DFT results

LiF2H (#166)
functional: vdW-DF2
unit cell volume (hexagonal axes): 107.8 Å³
number of atoms in the cell: 12

SrAg2Ga (Pnma)
functional: r²SCAN
conventional cell volume (Z = 4): 361.8 Å³